Computed values

Calculations on the (0001) surface plane of Ge2Sb2S5 [P-3m1] (top layer S, then Ge) with r2SCAN+rVV10 yield an E_cleav of 17.6 meV Å⁻² and a mean tensile surface stress (τ11 + τ22)/2 of 0.2 N/m.